Calculated properties

Compound, Space group, Case, Theory, Remark, Result
Mo3Ni, "Pm-3n, #223", -, MACE-MPA-0 (machine-learned potential), -, bulk modulus 279 GPa
Cd3Cr8GeS16, "P-4m2, #115", -, r²SCAN, -, shear modulus 24 GPa; Young's modulus 65 GPa
CaNi2Si, P63/mmc, -, r2SCAN+rVV10, -, net moment 0.00 μB/atom
AgInSnTe4, I-4, at 600 K, r2SCAN+rVV10, -, frequency below which heat is carried in 100 nm grains (50%) 28 cm-1; frequency below which heat is carried in 100 nm grains (90%) 47 cm-1
amorphous Sc2O3, -, Ag interstitial defect (Ag(i)), HSE, this method failed its lab check; a learned potential made the glass, standard deviation over sites of the transition level above valence band (+3/+2) 0.57 eV; standard deviation over sites of the transition level above valence band (+2/+1) 0.31 eV; standard deviation over sites of the transition level above valence band (+1/0) 0.41 eV; standard deviation over sites of the transition level above valence band (0/-1) 0.39 eV; standard deviation over sites of the transition level above valence band (+3/+1) 0.24 eV; standard deviation over sites of the transition level above valence band (+1/-1) 0.38 eV
K2MoO3(SeO3), "P2_1/c, #14", -, r2SCAN shifted to the HSE06 gap, -, refractive index at long wavelengths 1.85; electronic permittivity 3.41; refractive index at 589 nm 1.89; birefringence at long wavelengths 0.144; birefringence at 589 nm 0.159; Abbe number 28
EuGd2S4, "I-42d, #122", -, r²SCAN, the magnetic order is undecided, net moment 1.00 μB/atom
Ca2HfTaP4, "P2/m, #10", -, r²SCAN, "metallic, and in good metals electrons carry most of the heat", bulk over shear modulus 1.45; longitudinal sound speed 5.63 km/s; transverse sound speed 3.38 km/s; mean sound speed 3.74 km/s; Debye temperature 410 K; minimum lattice thermal conductivity 0.94 W/(m K)